Computed values

AgPt(SO4)2 (C2/m) | r²SCAN shifted to the HSE06 gap | theoretical absorption edge offset above E_g 0.22 eV | threshold energy for direct absorption of 10 per micrometer 2.72 eV | 589 nm absorption coefficient due to k-conserving transitions 0.00 per μm | limiting efficiency of a 0.5-micrometre-thick solar cell based on the direct absorption spectrum 8.3 %
La2Pd4ZnAl3 (P-4m2) | r2SCAN | color coordinate L* 82 | color coordinate a* -3 | colour coordinate b* 12 | chroma C* 13